Computed values

Within vdW-DF-cx, TiAs$_2$S$_5$ (C2, No. 5) is found to have a theoretical band gap of 0.2 eV.

Within DFT-r2SCAN, ThC3 (C2/m) is found to have a maximum phonon frequency ω$_{max}$ at the Gamma point (no NAC) of 1690 1/cm, a wavenumber of the softest optical phonon of 197 1/cm and an RMS phonon frequency of 670 1/cm.

Within DFT-r2SCAN, ThOs$_2$O$_6$ (P2$_1$/m, No. 11) is found to have a density of 10.63 g/cm^3, a ΔE vs. competing phases of 113 meV/atom and a cohesive energy per atom of 6.34 eV/atom.

RuRh3Ga4 (Im-3m) was studied in DFT-r2SCAN, where its net magnetic moment μ equals 0.0 μ_B/atom.

Within PBEsol+DMFT at 600 K, Y$_2$Mn$_6$O$_9$ (P-31m, No. 162) (double counting: following, kelvin: 600) is found to have a magnetic-ion character at the poorer band edge in DMFT, set to 0 if gapless or if a wide band determines the gap of 0.0 % and a mean persistent Mn moment (DMFT) of 4.8 μ_B.

Within HSE06@PBE, ordered Mg$_{0.75}$Zn$_{0.25}$S (Cm, No. 8) is found to have a theoretical min. direct gap of 3.853 eV.

Within DFT-PBE, CaSc$_3$ZrSi$_5$ (Ama2, No. 40) is found to have a net magnetic moment μ of 0.0 μ_B/atom.

Within DFT-r2SCAN, Sr2InIrO6 (C2/m) is found to have a density of 7.31 g/cm^3, a ΔE vs. competing phases of 10 meV/atom and a cohesive energy per atom of 5.09 eV/atom.